DFT results

CoRuO3 (space group Pmn2_1)
functional: r2SCAN+U
maximum local moment m_max: 2.44 Bohr magnetons
saturation magnetization: 0.00 T
magnitude of the spin polarization at the Fermi level: 0.00 %

SrFeN2 (space group P-1)
functional: DFT-r2SCAN
maximum local moment m_max: 2.79 Bohr magnetons
saturation magnetization: 0.00 T
E(lowest non-FM order) − E(FM): -231 meV per magnetic atom

MgV3Si2O8 (space group R-3m)
functional: DFT-r2SCAN
maximum local moment m_max: 2.03 Bohr magnetons
saturation magnetization: 0.00 T
E(lowest non-FM order) − E(FM): -383 meV per magnetic atom

LiMn3N (space group Pm-3m)
functional: DFT-r2SCAN
maximum local moment m_max: 3.24 Bohr magnetons
saturation magnetization: 0.00 T
magnitude of the spin polarization at the Fermi level: 0.00 %
E(lowest non-FM order) − E(FM): -38 meV per magnetic atom

AgNi4O5 (space group C2/m)
functional: r2SCAN+U
maximum local moment m_max: 1.66 Bohr magnetons
saturation magnetization: 0.00 T
E(lowest non-FM order) − E(FM): -66 meV per magnetic atom

BiSnNb2S4 (space group P2_1/c)
functional: r2SCAN+rVV10
remark: the magnetic order is undecided
maximum local moment m_max: 0.17 Bohr magnetons
saturation magnetization: 0.02 T
magnitude of the spin polarization at the Fermi level: 26 %
E(lowest non-FM order) − E(FM): 1 meV per magnetic atom

Ni2OH2 (space group P1)
functional: r2SCAN+rVV10
remark: the magnetic order is undecided
maximum local moment m_max: 0.88 Bohr magnetons
saturation magnetization: 0.34 T
magnitude of the spin polarization at the Fermi level: 72 %
E(lowest non-FM order) − E(FM): 0.0 meV per magnetic atom

KMnW2O8 (space group P-1)
functional: r2SCAN+U
remark: the magnetic order is undecided
maximum local moment m_max: 3.34 Bohr magnetons
saturation magnetization: 0.25 T
E(lowest non-FM order) − E(FM): 0.0 meV per magnetic atom

CoNiAs (space group Cmcm)
functional: DFT-r2SCAN
maximum local moment m_max: 1.52 Bohr magnetons
saturation magnetization: 0.00 T
magnitude of the spin polarization at the Fermi level: 0.00 %
E(lowest non-FM order) − E(FM): -30.5 meV per magnetic atom

CuNiCoSnS4 (space group P2)
functional: r2SCAN+rVV10
maximum local moment m_max: 2.17 Bohr magnetons
saturation magnetization: 0.00 T
E(lowest non-FM order) − E(FM): -20 meV per magnetic atom

Sm2Ni2I (space group P6_3/mmc)
functional: DFT-r2SCAN
remark: 4f moments left out; the magnetic order is undecided
maximum local moment m_max: 0.10 Bohr magnetons
saturation magnetization: 0.01 T
magnitude of the spin polarization at the Fermi level: 15 %
E(lowest non-FM order) − E(FM): 0.0 meV per magnetic atom

Pb2ScRuO6 (space group C2/m)
functional: DFT-r2SCAN
maximum local moment m_max: 1.47 Bohr magnetons
saturation magnetization: 0.00 T
E(lowest non-FM order) − E(FM): -76 meV per magnetic atom

FeGa3O6 (space group Ia-3)
functional: r2SCAN+U
maximum local moment m_max: 4.03 Bohr magnetons
saturation magnetization: 0.00 T
E(lowest non-FM order) − E(FM): -15 meV per magnetic atom

TcFe2B (space group I-4)
functional: DFT-r2SCAN
maximum local moment m_max: 2.60 Bohr magnetons
saturation magnetization: 1.38 T
magnitude of the spin polarization at the Fermi level: 18 %
E(lowest non-FM order) − E(FM): 23 meV per magnetic atom

NpRuGa2 (space group Cmcm)
functional: DFT-r2SCAN
remark: the magnetic order is undecided
maximum local moment m_max: 3.22 Bohr magnetons
saturation magnetization: 0.57 T
magnitude of the spin polarization at the Fermi level: 44 %
E(lowest non-FM order) − E(FM): 3 meV per magnetic atom

L12 Mn3Ir (space group Pm-3m)
functional: DFT-r2SCAN
maximum local moment m_max: 3.74 Bohr magnetons
saturation magnetization: 0.78 T
magnitude of the spin polarization at the Fermi level: 37 %
E(lowest non-FM order) − E(FM): -399 meV per magnetic atom
experiment: ordered moment = 2.6 μB (L12 (AuCu3 type), for Mn)

SrCaCoN2 (space group C2/m)
functional: DFT-r2SCAN
maximum local moment m_max: 1.63 Bohr magnetons
saturation magnetization: 0.00 T
E(lowest non-FM order) − E(FM): -177 meV per magnetic atom

Ti4VC2N3 (space group Immm)
functional: DFT-r2SCAN
maximum local moment m_max: 0.72 Bohr magnetons
saturation magnetization: 0.00 T
magnitude of the spin polarization at the Fermi level: 0.00 %
E(lowest non-FM order) − E(FM): -33 meV per magnetic atom

MnVSbO6 (space group P2_1/c)
functional: r2SCAN+U
maximum local moment m_max: 4.05 Bohr magnetons
saturation magnetization: 0.58 T
E(lowest non-FM order) − E(FM): 2 meV per magnetic atom

La4Zn5P (space group Cmcm)
functional: DFT-r2SCAN
remark: the magnetic order is undecided
maximum local moment m_max: 0.22 Bohr magnetons
saturation magnetization: 0.06 T
magnitude of the spin polarization at the Fermi level: 15 %

Ni2CrO2(BO3) (space group Pbam)
functional: r2SCAN+U
maximum local moment m_max: 2.44 Bohr magnetons
saturation magnetization: 0.00 T
E(lowest non-FM order) − E(FM): -22 meV per magnetic atom

NiPd2F6 (space group P2_1/c)
functional: r2SCAN+U
maximum local moment m_max: 1.74 Bohr magnetons
saturation magnetization: 0.00 T
E(lowest non-FM order) − E(FM): -66 meV per magnetic atom

MgMnPt2O6 (space group R3)
functional: r2SCAN+U
maximum local moment m_max: 4.10 Bohr magnetons
saturation magnetization: 0.00 T
E(lowest non-FM order) − E(FM): -7 meV per magnetic atom

manganese telluride (space group P4/nmm)
functional: r2SCAN+rVV10
maximum local moment m_max: 4.19 Bohr magnetons
saturation magnetization: 0.00 T
E(lowest non-FM order) − E(FM): -340.2 meV per magnetic atom
experiment: MnTe (NiAs type, P63/mmc): ordered moment = 5 μB (for Mn)